CsLiBaBr4 (P21/m, #11)
functional: r2SCAN+rVV10
calculated bandgap: 4.8 eV